Calculated properties

Calculations on GaAlBSb3 (C222_1) with PBE yield a unit-cell volume (Z = 4) of 612.5 Å³. With PBEsol, we obtain for ZnScPdNi (F-43m) a unit cell volume of 230.6 Å³, a number of atoms in the cell of 16 and a volume per atom of 14.41 Å³. Calculations on K2WTcO6 (Fm-3m) with r2SCAN+U yield a unit cell volume of 484.0 Å³ and a number of atoms in the cell of 40. With r2SCAN, we obtain for TiWSi2 (Pmn2_1) a volume of the conventional unit cell (8 atoms) of 115.3 Å³.